With PET-OMat-S (machine-learned potential), we obtain for RhNiPd4 (Amm2) a unit cell volume of 174.1 Å³, a number of atoms in the cell of 12 and a volume per atom of 14.51 Å³.
Calculations on tetragonal Rb$_{2}$Ba$_{3}$O$_{3}$F$_{2}$ (No. 139) with DFT-r2SCAN yield a unit cell volume (Z = 2) of 432.6 Å³.
Calculations on trigonal In$_{2}$AlNP$_{2}$ (No. 156) with MS0 yield a unit cell volume (Z = 1) of 122.2 Å³.
With PET-OMat-S (machine-learned potential), we obtain for Co4RhVS8 (R3m) a unit cell volume (hexagonal axes) of 649.4 Å³ and a number of formula units Z of 3.
With MACE-MPA-0 (machine-learned potential), we obtain for MoIr3 (P63/mmc) a unit cell volume (8 atoms) of 116.0 Å³.
With PET-OMat-S (machine-learned potential), we obtain for ZrNiB4 (Cmmm) a unit cell volume of 214.1 Å³, a number of atoms in the cell of 24 and a volume per atom of 8.920 Å³.
With SCAN+rVV10, we obtain for GaSe (Fm-3m) a unit cell volume of 162.6 Å³ and a number of formula units Z of 4.
Calculations on tetragonal MnFe$_{3}$ (No. 123) with MEAM (force field) yield a unit cell volume (Z = 1) of 47.46 Å³ and a volume per atom of 11.87 Å³.
With DFT-PBEsol, we obtain for trigonal W$_{2}$NbCrN$_{4}$ (No. 156) a unit cell volume of 154.4 Å³ and a number of formula units Z of 2.
With DFT-HSE06, we obtain for Ba6ZrO8 (Fm-3m) a unit cell volume (Z = 4) of 1241 Å³.
With DFT (LDA), we obtain for rhombohedral CsBiSTe (No. 160) a unit cell volume (hexagonal axes) of 404.7 Å³ and a number of atoms in the cell of 12.
With MACE-MPA-0 (machine-learned potential), we obtain for monoclinic SnGeSiO$_{6}$ (No. 3) a unit cell volume of 158.4 Å³ and a number of atoms in the cell of 9.